First-principles data

formula; symmetry; theory; ρλ along the worst axis [×10⁻¹⁶ Ω m²]
Sr2Zn2Bi3; Cmcm; r2SCAN+rVV10; 294